Calculated properties

monoclinic Cs₃Sr₂US₆ (space group C2/m) | HSE06 | computed band gap: 2.83 eV
SnPtSe4 (space group P2/m) | PBEsol | lowest optical phonon at the zone centre (negative if imaginary): 49.12 cm⁻¹
orthorhombic AmP₃O₉ (space group C222₁) | r2SCAN | distance to the next valence band of its spin: 0.11 eV
cubic YCuAgIn(1 0 0) (space group F4̄3m), a half-occupied layer of CuAg termination above YIn | r2SCAN | work function: 3.93 eV
monoclinic CsAg₂BrCl₂ (space group P2₁/m) | r²SCAN+rVV10 | electrons per atom (filled shells, Cl 3p): 5.7 | band centre from the valence band top (filled shells, Cl 3p): -1.88 eV
rhombohedral Sc₂NSe (space group R3̄m) | r2SCAN | mean Bader charge (Sc): 1.69 e | mean Bader charge (N): -2.02 e | mean Bader charge (Se): -1.37 e
monoclinic CaAl₂O₄(0 0 1) (space group P2₁/c), 2 O termination above O | r2SCAN | filled surface states above valence top: 1.12 eV | empty surface states below conduction bottom: 0.29 eV | tensile surface stress averaged over directions: -1.2 N/m
tetragonal Ta₂S₈I (space group I422) | r²SCAN+rVV10 | interband ε2 (0.5 eV): 2.2 | interband ε2 (0.75 eV): 2.0 | interband ε2 (1 eV): 2.0 | interband ε2 (1.25 eV): 1.8 | interband ε2 (1.5 eV): 1.2 | interband ε2 (2 eV): 2.1
Sc replacing Al, Ga or In at the interface of In₀.₅Al₀.₅As grown on (001) In₀.₅Ga₀.₅As, 0.72×10¹⁴ per cm² | r2SCAN | segregation energy (from the interior of In0.5Ga0.5As): -0.02 eV | segregation energy (from the interior of In0.5Al0.5As): -0.03 eV | shift of the band offsets (In0.5Al0.5As less In0.5Ga0.5As): 0.01 eV
triclinic RbMnO₂(0 1 0) (space group P1̄), Rb termination above Rb and 3 O, from the bulk band edges | r²SCAN+U | surface ionization energy: 2.95 eV
monoclinic CaGe₃S₄ (space group Pm) | r²SCAN+rVV10 (remark: doubtful: this method may have relaxed the cell to another structure than the given one) | lowest optical phonon at the zone centre (negative if imaginary): 49.48 cm⁻¹
rhombohedral Ba₈Bi₃PBr₄ (space group R3̄m) | r²SCAN+rVV10 | computed band gap: 0.91 eV
orthorhombic La₂Ni₃Zn (space group Fmmm) | r2SCAN | interband ε2 (3 eV): 14 | interband ε2 (5 eV): 4.4
CaBi2Te4 (space group R-3m), electrons | HSE06+SOC | highest power factor over relaxation time (300 K): 3.2 ×10¹⁰ W/(m K² s) | highest power factor over relaxation time (600 K): 9.0 ×10¹⁰ W/(m K² s) | highest power factor over relaxation time (900 K): 15 ×10¹⁰ W/(m K² s)
orthorhombic TmPtSi(0 0 1) (space group Pnma), PtSi termination above Tm | r2SCAN | tensile surface stress averaged over directions: 2.0 N/m
monoclinic Rb₂KUBr₆ (space group C2/m) | r²SCAN+U | site moments (U): 2.78 μB
Ba4SbI4Cl (space group Immm) | PBEsol | transverse speed of sound in a polycrystal: 1.402 km/s | elastic Debye temperature: 132.3 K
Fm-3m Li2Se(110) on F-43m AlSb(110) | r²SCAN+rVV10 with HSE06 band edges | valence offset (film less substrate): -2.12 eV | conduction offset (film less substrate): -0.00243 eV
orthorhombic FeBeB₂ (space group Amm2) | PBEsol | energy of formation: -0.23 eV per atom
tetragonal Al₂SiS (space group I4̄2d) | r2SCAN | elastic constant (C11): 103 GPa | elastic constant (C12): 58.8 GPa | elastic constant (C13): 52.4 GPa | elastic constant (C33): 112 GPa | elastic constant (C44): 49.0 GPa | elastic constant (C66): 54.0 GPa
KBiS₂(101̄4)/InP(100) interface, coincidence cell 2 | r²SCAN+rVV10 with HSE06 band edges | valence offset (film less substrate): -1.23 eV | conduction offset (film less substrate): -0.921 eV
Cs2Rb3NaTa2O8 (space group R3), (21-31) surface | r2SCAN (remark: perhaps lowered by a distortion) | surface energy: 0.26 J/m²
(Co₀.₂₅Ni₀.₇₅)₂MnSn (space group Fm3̄m), random solid solution | r2SCAN | mixing energy: -8.6 meV/atom | interaction parameter: -0.092 eV per shared site | net spin moment: 1.26 μB/atom | density: 8.86 g/cm³ | volume above Vegard's law: 0.9 %
Mn2ZrO6 (space group C2/m) | r²SCAN+U | volume: 10.9 Å³ per atom
orthorhombic TbPtSi (space group Pnma) | r2SCAN | plasma frequency: 4.06 eV | rms Fermi velocity: 5.28 ×10⁵ m/s | resistivity times mean free path: 16.7 ×10⁻¹⁶ Ω m² | lowest plasma frequency: 3.39 eV | highest plasma frequency: 5.01 eV | resistivity times mean free path along best axis: 10.6 ×10⁻¹⁶ Ω m²
InGa4Sb5 (space group R3m) | r²SCAN+rVV10 | mean on site force constant (In): 136 N/m | mean on site force constant (Ga): 125 N/m | mean on site force constant (Sb): 148 N/m
cubic perovskite SrSiO₃ | r2SCAN | energy above hull: 278 meV/atom | cohesive energy: 5.99 eV/atom | density: 5.55 g/cm³ [observed: SrSiO3 (hexagonal SrSiO3): density 3.65 g/cm³ (single crystal)]
tetragonal Pt₈In₂As (space group P4/mmm) | r2SCAN | density: 17.24 g/cm³ | energy above competing phases: -2 meV/atom | cohesive energy: 5.23 eV/atom | states at Fermi level: 0.49 per eV per atom
NbNi₃ on top of Si(001) | r2SCAN | interface energy: 0.00 J/m²
rhombohedral Cu₃VO₃Te (space group R3m) | MS-B86bl | hole mass (harmonic mean over directions): 1.760 m_e
monoclinic LiHg₂TlSe₂S₂ (space group C2) | HISS | hole mass (harmonic mean over directions): 0.337 m_e | energy of mixing from LiHg2TlS4 and LiHg2TlSe4 in the I-42m structure: 2.472 meV/atom
orthorhombic YMnSi (space group Pnma) | r2SCAN | density: 4.96 g/cm³ | energy above competing phases: 16 meV/atom | cohesive energy: 4.66 eV/atom | states at Fermi level: 0.79 per eV per atom